First-principles data

Compound; Space group; Functional; Electronic density of states at the Fermi level N(EF) [per eV per atom]
Cu4PdS4; I-42m; r2SCAN; 0.65